Mo2V2H in No. 115
functional: r2SCAN
unit cell volume (Z = 1): 60.35 Å³